Ba3PtIn3Sn2 (P-62m)
functional: r2SCAN
ρλ product along the least favorable axis: 38.5 ×10⁻¹⁶ Ω m²

BaPtAuSn2 (P4/nmm)
functional: r2SCAN
Ba 5p orbital occupancy per atom: 6.0
barium 5p band centre (filled states only, Fermi level at zero): -13.47 eV
Pt 5d orbital occupancy per atom: 9.1
platinum 5d band centre (filled states only, Fermi level at zero): -3.39 eV
Au 5d orbital occupancy per atom: 9.7
gold 5d band centre (filled states only, Fermi level at zero): -4.64 eV

Cd4SeSTe2 (I-4)
functional: PBEsol
computed band-gap energy: 0.58 eV

Ca2Cu4SnAs3 (P-4m2)
functional: r2SCAN
principal component of the electric field gradient at the calcium site: 1.02 ×10²¹ V/m²
EFG asymmetry parameter η at the Ca site: 0.48
unsigned quadrupole coupling constant (QCC) of Ca: 1.01 MHz
highest ν$_{NQR}$(Ca): 0.210 MHz
principal component of the electric field gradient at the tin site: -24.4 ×10²¹ V/m²
EFG asymmetry parameter η at the Sn site: 0.00

BaIrSi (P4/nmm)
functional: r²SCAN+rVV10
heat of formation: -0.81 eV per atom

Cr23C6-type Co$_{20}$Al$_3$B$_6$, 600 K
functional: r2SCAN
frequency below which phonons contribute 50% of κ$_L$ in 100 nm grains: 86 cm-1
frequency below which phonons contribute 90% of κ$_L$ in 100 nm grains: 187 cm-1

C$_{15}$H$_{18}$N$_2$O$_2$ (P$\bar{1}$)
functional: r²SCAN+rVV10
NN H–N separation: 1.02 Å
NN C–H separation: 1.08 Å
NN C–O separation: 1.25 Å
NN C–N separation: 1.33 Å
shortest C–C distance: 1.37 Å

AgTaF$_6$ (P$\bar{3}$1c)
functional: r2SCAN
modulus of elasticity in shear: 4.8 GPa
Young's modulus E: 12.5 GPa
Poisson's ratio ν: 0.29
calculated density: 5.12 g/cc
bulk modulus −V(∂P/∂V): 9.0 GPa
A$_U$: 5.2

beta-Si3N4 (P63/m), Hf on Si's site next to O on N's site
functional: HSE06
remark: the host may rearrange around Hf_Si–O_N(-1)
net magnetic moment of the defect with charge -1: 0 μB

Hg(ClO$_4$)$_2$·6H$_2$O (P$\bar{3}$m1)
functional: r²SCAN+rVV10
m$_n$* parallel to the (001) plane: 0.89 m_0
electron m* (∥ c): 0.88 m_0

AlB2-type HfB$_2$, (10$\bar{1}$1) surface plane, slab: large
functional: RPBE
DFT (RPBE) adsorption energy for N*: -1.38 eV

C$_7$H$_{13}$NO$_2$ (P$\bar{1}$)
functional: r²SCAN+rVV10
ΔE$_{hull}$: 72 meV/atom
cohesion energy: 4.48 eV per atom
calculated density: 1.39 g/cc

C$_{11}$H$_9$F$_2$NO$_3$ (P2$_1$)
functional: r²SCAN+rVV10
C44: 9.7 GPa
C55: 6.2 GPa
C66: 6.3 GPa
C15: -4.4 GPa
C25: 0.8 GPa
C35: -2.3 GPa

RhPdCuSb (F$\bar{4}$3m), 121Sb Mössbauer spectrum
functional: r2SCAN
Sb isomer shift relative to InSb: 2.85 mm/s
quadrupole coupling eQV_zz at the Sb site: 0.00 mm/s

SrCa$_7$V$_8$O$_{16}$ (C2), (11$\bar{1}$) surface plane
functional: r2SCAN
remark: may be polar
surface formation energy: 1.36 J m-2

CoNb$_3$Se$_6$ (P6$_3$22)
functional: HSE06
computed band-gap energy: 0.00 eV

Ca$_2$Zn$_2$I (P6$_3$/mmc)
functional: r²SCAN+rVV10
interband part of Im ε(ω) at a photon energy of 0.5 eV: 31
interband part of Im ε(ω) at a photon energy of 0.75 eV: 7.9
interband part of Im ε(ω) at a photon energy of 1 eV: 15
interband part of Im ε(ω) at a photon energy of 1.25 eV: 12
interband part of Im ε(ω) at a photon energy of 1.5 eV: 8.0
interband part of Im ε(ω) at a photon energy of 2 eV: 6.2

NiTa$_2$O$_6$ (Pbcn)
functional: r²SCAN+U
zone-center phonon frequency shift due to spin-phonon coupling: 1 cm-1
lowest Γ-point optical phonon frequency across both magnetic orders: 28 cm-1

SrCu$_3$SO$_3$ (Pm)
functional: PBEsol
remark: doubtful: the cell and its end members may not have kept one structure
mixing enthalpy with respect to Cmmm SrCu$_3$O$_4$ and Cmmm SrCu$_3$S$_4$: 77.95 meV/atom

Al$_5$P$_2$As$_3$ (Cm)
functional: HSE06
computed minimum direct energy gap: 2.524 eV
orientationally averaged effective hole mass (harmonic average): 0.319 m_0

Sc$_2$Te$_5$O$_{13}$ (P$\bar{1}$)
functional: G0W0 with the Bethe-Salpeter equation (from r²SCAN)
G0W0-BSE energy of the first direct exciton: 4.27 eV
computed excitonic binding energy entering the optical bandgap: 0.61 eV

largely disordered Hf$_3$Be on top of a-HfO$_2$, with 7 interfacial O atoms per nm²
functional: r2SCAN
remark: a learned potential made the glass
vacuum work function of the electrode cleaved from the insulator: 3.797 eV

SrCr$_7$O$_{12}$ (Im$\bar{3}$)
functional: PBEsol
magnetization M: 1.00 Bohr magnetons per atom

CDyRh3 (Pm-3m)
functional: HSE06
intrinsic σ/τ at room temperature: 100 ×10¹⁸ per Ω m s
intrinsic σ/τ at 600 K: 100 ×10¹⁸ per Ω m s
intrinsic σ/τ at 900 K: 100 ×10¹⁸ per Ω m s

Li3Ag3Lu6Mg20S32 (R32), temperature: 300
functional: Boltzmann equation in PET-MAD, on a structure that the potential relaxed and DFT didn't
proportion of heat-carrying phonon scattering due to 4-phonon interactions at room temperature (Peierls-Boltzmann equation, machine-learning force field): 11.0 %
κ-weighted median phonon MFP (MLIP, BTE, 300 K): 19.4 nm
aa component of the lattice thermal conductivity tensor at room temperature (phonon Boltzmann equation, ML interatomic potential): 1.25 W m-1 K-1
κ$_{ph}$,b (300 K, MLIP + BTE): 1.25 W m-1 K-1
c-axis phonon thermal conductivity κ$_{ph}$ at room temperature (Boltzmann transport equation, MLFF): 1.35 W m-1 K-1

ZrPt2Zn2 (I4/mmm)
functional: r2SCAN
interband part of Im ε(ω) at a photon energy of 3 eV: 10
interband part of Im ε(ω) at a photon energy of 5 eV: 9.3

ScRu$_2$Al$_2$ (P4/mbm)
functional: r2SCAN
lightness (L*): 75
a* (CIELAB colour): 2
CIELAB b*: 2
chroma in the CIE L*a*b* colour space: 3

Pd12CuSn3 (P4/mmm)
functional: r2SCAN
NN Pd–Cu separation: 2.71 Å
shortest Pd–Pd distance: 2.71 Å
NN Pd–Sn separation: 2.78 Å

Rb$_2$Hf$_3$OF$_{12}$ (R$\bar{3}$m)
functional: r2SCAN
bulk-to-shear modulus ratio: 1.76
longitudinal acoustic velocity: 4.32 km/s
transverse speed of sound: 2.45 km/s
Debye sound velocity v$_D$: 2.73 km/s
T$_D$: 336 K
minimum lattice thermal conductivity: 0.88 W m-1 K-1

ScSnF$_7$ (P2$_1$)
functional: r2SCAN
electron effective mass: 1.20 m_0

Rb$_3$VS$_4$ (Pnma)
functional: HSE06
computed band-gap energy: 2.73 eV

Rb2B12H12 (Fm-3), at 300 K
functional: r2SCAN
cubic force at classical thermal amplitudes (% of harmonic): 16